Within r2SCAN+U, ZnFeGeO4 (space group P4_122) is found to have a mean Bader charge on zinc atoms of 1.35 e, a mean Bader charge on iron atoms of 1.45 e, a mean Bader charge on germanium atoms of 2.50 e and a mean Bader charge on oxygen atoms of -1.33 e.